Computed values

crystal & symmetry & case & functional & remark & result \\
\hline
CuPt-ordered In₂SbAs & R3m, #160 & - & r2SCAN+rVV10 & - & interband ε2 at 3 eV 11; interband ε2 at 5 eV 8.2 \\
BaNi₂Sn₂O₇ & I4/mmm, #139 & - & r2SCAN+U & - & % change in a per 1% change in cell volume 0.31; percentage lattice strain Δc/c at 1% volume dilatation 0.38 \\
Au₃SbS₃ & R3c, #161 & - & r²SCAN & - & static εr 12.3 \\
K2LiPuCl6 & P21/c & - & r2SCAN+U & - & dNN(Li–Cl) 2.56 Å; dNN(Pu–Cl) 2.72 Å; dNN(K–Cl) 3.15 Å \\
CsNpF₅ & C2/c, #15 & - & r²SCAN & - & ΔHf -3.71 eV/atom \\
ScTi₂Ir₂ & Cmcm, #63 & - & r²SCAN & - & product of resistivity and electron mean free path along the least favourable axis 39.5 ×10⁻¹⁶ Ω m²; current spin polarisation P -10 % \\
V₃Cr₄ & R3m, #160 & - & r²SCAN & - & ρ_calc 6.73 g/cm3; E_hull (compound itself excluded from the hull) 34 meV atom⁻¹; cohesive energy (E_coh) 3.96 eV/atom; N(EF) 0.49 per eV per atom \\
Ca₂GaAl & P4/mmm, #123 & - & r²SCAN & - & unscreened plasma energy of the conduction electrons 6.20 eV; smallest principal value of unscreened ħω_p 6.12 eV; lowest plasmon energy ħω_pl 12.11 eV; −ε′/ε″ (633 nm) 0.66; solar absorptance αs (opaque) 34 %; visible light transmittance of a 10 nm film 35 % \\
Ca₂Rh₄InGe₃ & P4̄m2, #115 & - & r²SCAN & - & electric field gradient Vzz at Ca 1.11 ×10²¹ V/m²; asymmetry parameter η of the Ca EFG tensor 0.29; magnitude of e²qQ/h at the Ca site 1.10 MHz; highest zero-field quadrupole resonance frequency of the Ca nuclei 0.233 MHz; electric field gradient Vzz at In -5.94 ×10²¹ V/m²; asymmetry parameter η of the In EFG tensor 0.00 \\
amorphous HfAl2O5 & - & interstitial Ag, mean over sites, Fermi level at the valence band's top, against fcc Ag & r²SCAN & the same calculation in HSE06 failed its lab check; a learned potential made the glass & defect formation energy (q = +3) -0.47 eV; defect formation energy (q = +2) -0.59 eV; defect formation energy (q = +1) -0.24 eV; defect formation energy (q = 0) 3.66 eV \\
InAl2CrS6 & C2/c & - & r²SCAN & - & electron eff. mass (3° off the (100) normal) 1.3 m0; me* along b 2.5 m0; electron effective mass me* at 3° from c 4.4 m0 \\
NaLi2MnBr6 & P1 & - & r2SCAN+U+rVV10 shifted to the HSE06 gap & - & calculated absorption threshold measured from the band-gap energy 0.11 eV; photon energy at which the direct absorption coefficient reaches 10 μm⁻¹ 1.57 eV; absorption coefficient at 589 nm from direct transitions 17 per μm; limiting efficiency of a 0.5-micrometre-thick solar cell based on the direct absorption spectrum 29.3 % \\
TeO₂(100) deposited on Te₂O₅(100) & - & - & r2SCAN+rVV10 with HSE06 band edges & - & valence band offset ΔEv (positive if lower in Te₂O₅) 0.926 eV; conduction band offset ΔEc (positive if lower in Te₂O₅) 1.72 eV \\
Pd5HgSe & P4/mmm & - & r²SCAN & - & palladium 4d occupation number per atom 9.4; occupied Pd 4d band center relative to the Fermi level -2.58 eV; mercury 5d occupation number per atom 9.9; occupied Hg 5d band center relative to the Fermi level -7.25 eV; selenium 4p occupation number per atom 4.2; occupied Se 4p band center relative to the Fermi level -5.70 eV \\
amorphous Ba₀.₇Sc₀.₃O₁.₁₅/GaN heterojunction & - & - & r2SCAN with hybrid band edges & a learned potential made the glass; this method failed a lab check: barrier for electrons & conduction band offset ΔEc (positive if lower in GaN) 0.993 eV \\
Mn₃WO₆ & R3̄, #148 & (011̄2) surface, top layer MnO₂, then Mn, from the bulk band edges & HSE06 & - & surface electron affinity (EA) 2.62 eV \\
Ag2CdSiTe3Se & Cm & - & r2SCAN+rVV10 & - & magnetization M 0.00 μB per atom \\
Nb₄SnSiC₂ & P6̄m2, #187 & - & r²SCAN & - & optical dielectric constant (real part, 633 nm) 3.2; imaginary relative permittivity (2nk) at 633 nm 23 \\
C₂₈H₂₄N₆ & P1̄, #2 & - & HSE06 & - & calculated band gap Eg 3.88 eV \\
RbHf₇N₈ & R3̄m, #166 & - & r²SCAN & - & ΔHf -1.75 eV/atom \\
NbVW₂ & Fm3̄m, #225 & - & OFR2 & - & V/N 15.4 A^3/atom \\
Bi₃Sb₂Te₂ & C2/m, #12 & - & r2SCAN+rVV10 & - & ρ_calc 7.68 g/cm3; E_hull (compound itself excluded from the hull) 100 meV atom⁻¹; cohesive energy (E_coh) 2.64 eV/atom; N(EF) 0.25 per eV per atom \\
Np₂PON & P3m1, #156 & - & r²SCAN & - & elastic tensor component C11 244 GPa; elastic tensor component C12 95.5 GPa; elastic tensor component C13 81.3 GPa; elastic tensor component C33 238 GPa; elastic tensor component C44 91.4 GPa; elastic tensor component C14 -1.4 GPa \\
Ba6As2NBr3 & C2/m & - & r2SCAN+rVV10 & - & mean Bader effective charge QB of Ba 1.35 e; mean Bader effective charge QB of As -1.83 e; mean Bader effective charge QB of N -1.90 e; mean Bader effective charge QB of Br -0.84 e \\